First-principles data

tetragonal TiFeCo2 (space group P4/mmm) / r²SCAN / interband ε2 (0.5 eV) 21 / interband ε2 (0.75 eV) 16 / interband ε2 (1 eV) 12 / interband ε2 (1.25 eV) 14 / interband ε2 (1.5 eV) 19 / interband ε2 (2 eV) 28